{"compound": "L12 Ni3Al", "method": "PBEsol", "unit cell volume [Å³]": 43.60, "number of atoms in the cell": 4, "volume per atom [Å³]": 10.90}
{"compound": "Hg5SSe4", "space_group": "R3m", "method": "r2SCAN", "unit cell volume (hexagonal axes) [Å³]": 865.1, "number of formula units Z": 3}
{"compound": "Nb2NiAl3", "space_group": "R-3m", "method": "LDA", "unit cell volume (hexagonal axes, 18 atoms) [Å³]": 257.1, "volume per atom [Å³]": 14.28}
{"compound": "antifluorite K2O", "space_group": "Fm-3m", "method": "PBE", "unit cell volume (Z = 4) [Å³]": 267.1, "volume per atom [Å³]": 22.26}
{"compound": "LiInTi2O6", "space_group": "Pmc2_1", "method": "r2SCAN", "unit cell volume (Z = 2) [Å³]": 209.4}
{"compound": "La2Co9Ni8", "space_group": "R-3m", "method": "r2SCAN", "unit cell volume (hexagonal axes, Z = 3) [Å³]": 737.6, "volume per atom [Å³]": 12.94}
{"compound": "Rb2Ni3S4", "space_group": "Fmmm", "method": "MACE-MPA-0 (machine-learned potential)", "unit cell volume [Å³]": 846.0, "number of formula units Z": 4}
{"compound": "TaWV2S8", "space_group": "P3m1", "method": "HSE06+D3(BJ)", "unit cell volume (12 atoms) [Å³]": 203.7}